DFT results

Copper dissolved at low concentration in Zr16Si4C5N15 [No. 156] was studied in DFT-r2SCAN, where its solution enthalpy ΔH_sol of copper equals 0.29 eV, its ΔH_sol(Cu) at saturation equals 0.48 eV, its relaxation volume of the Cu solute equals 0.2 Å³ and its heat of solution at saturation minus that from the element equals 0.19 eV.